Q: What does r2SCAN give for GeHf4N2P in P-6m2?
A: The Hf 5d PDOS at EF (states/eV/Hf atom) is 0.33, the Ge 4s PDOS at EF (states/eV/Ge atom) is 0.018, the Ge 4p PDOS at EF (states/eV/Ge atom) is 0.33, the P 3p PDOS at EF (states/eV/P atom) is 0.049 and the N 2p PDOS at EF (states/eV/N atom) is 0.051.

Task: estimate the r2SCAN result for Mg3In5 in I4/mmm.
Answer: In 5s PDOS at EF (states/eV/In atom) 0.11 and In 5p PDOS at EF (states/eV/In atom) 0.35